Computed values

tetragonal InGaP₂(112) [zincblende (110)] on top of tetragonal CuInS₂(110), lattice match 2 / HSE06 hybrid DFT (remark: not checked against measurements) / valence offset (film less substrate): 0.12 eV / conduction offset (film less substrate): 0.73 eV
tetragonal NbYO₄ [I4₁/a, no. 88], Nb on the Y site (Nb_Y) / r²SCAN with HSE06 band edges (remark: further charges may be stable) / zero phonon line (hole capture at charge +1): 3.47 eV / relaxation energy (hole capture at charge +1): 0.84 eV / mean phonon energy (hole capture at charge +1): 78 meV / lower bound on the Huang Rhys factor (hole capture at charge +1): 10.8 / classical barrier to nonradiative capture (hole capture at charge +1): 2.06 eV / emission peak if radiative (hole capture at charge +1): 2.63 eV
Ba2GeN2 [Cmce] / r2SCAN meta-GGA / elastic constant (C44): 20.2 GPa / elastic constant (C55): 11.5 GPa / elastic constant (C66): 19.9 GPa
rhombohedral In₂CF₂ [R3̄m, no. 166] / TASK / mean electron mass: 0.14 electron masses